DFT results

Ni-doped Ag at 800 K by DFT (r2SCAN) -> segregation free energy at grain boundaries (ΔF_seg) -0.244 eV, lowest site segregation energy ΔE_seg -0.306 eV, volume change per dissolved impurity atom -7.258 Å³
Sr-doped Pd at 400 K by DFT (r2SCAN) -> segregation free energy at grain boundaries (ΔF_seg) -1.192 eV, lowest site segregation energy ΔE_seg -1.443 eV, volume change per dissolved impurity atom 12.852 Å³
W in Ag at 450 K by DFT (r2SCAN) -> segregation free energy at grain boundaries (ΔF_seg) -0.033 eV, lowest site segregation energy ΔE_seg -0.082 eV, volume change per dissolved impurity atom -0.340 Å³